First-principles data

monoclinic Tl4PaNp3O12 (No. 12) | r2SCAN | unit-cell volume (Z = 2): 652.8 Å³
tetragonal ordered Sn0.5Ge0.5S (No. 99) | rVV10 | unit cell volume: 98.41 Å³ | number of atoms in the cell: 4 | volume per atom: 24.60 Å³
monoclinic Hf3SnO8 (No. 3) | HSE06 | unit-cell volume (12 atoms): 145.9 Å³
monoclinic AlBr3 (No. 14) | r2SCAN | unit-cell volume (16 atoms): 568.2 Å³ | volume per atom: 35.51 Å³
AlSb (F-43m) | r2SCAN | unit cell volume (8 atoms): 236.4 Å³
cubic LiNbRhGa (No. 216) | HSE06 | conventional cell volume: 224.6 Å³ | number of formula units Z: 4
rhombohedral LaSc2Ga2N5 (No. 166) | PET-OMAD-S (machine-learned potential) | volume of the unit cell (hexagonal axes, Z = 3): 347.7 Å³ | volume per atom: 11.59 Å³
SrAl2Te4 (I422) | r²SCAN+rVV10 | volume of the conventional unit cell (Z = 2): 462.3 Å³ | volume per atom: 33.02 Å³
monoclinic RbWO(P2O7) (No. 14) | r²SCAN+U | unit-cell volume: 719.0 Å³ | number of atoms in the cell: 48
trigonal Mg2Mn2Ta2O9 (No. 165) | r2SCAN | cell volume V (30 atoms): 336.3 Å³ | volume per atom: 11.21 Å³
orthorhombic Sr2MgSe3 (No. 71) | PET-OMat-S (machine-learned potential) | volume of the conventional unit cell: 334.7 Å³ | number of formula units Z: 2 | volume per atom: 27.89 Å³
NiAs-type NiTe (No. 194) | PBE | volume of the unit cell: 76.38 Å³ | number of atoms in the cell: 4